Simulation summary

Within r2SCAN+rVV10, Fr₂TlYI₆ (space group Fm3̄m, No. 225) is found to have an energy above the ground-state hull of 41 meV atom⁻¹, a ρ of 5.02 g cm⁻³ and a spin-orbit-corrected formation energy per atom of -1.455 eV atom⁻¹.
La₃MgAlSe₇ (space group P6₃, No. 173) was studied in r2SCAN+rVV10, where its energy above the ground-state hull equals 0.0 meV atom⁻¹, its cohesive energy of the solid equals 5.06 eV atom⁻¹ and its ρ equals 5.47 g cm⁻³.
Within DFT-r2SCAN, pyrite FeS₂ (space group Pa3̄, No. 205) is found to have an energy above the ground-state hull of 11 meV atom⁻¹, a cohesive energy of the solid of 4.03 eV atom⁻¹ and a ρ of 5.05 g cm⁻³. Experimentally, it has a cohesive energy of 1152.1 kJ/mol (298.15 K, atomisation enthalpy at 298 K) and a density of 4.93 g/cm³ (pyrite, mean value for mineral).
CsGd(SO4)2 (space group P-3) was studied in DFT-r2SCAN, where its energy above the ground-state hull equals 0.0 meV atom⁻¹, its cohesive energy of the solid equals 5.01 eV atom⁻¹ and its ρ equals 3.68 g cm⁻³.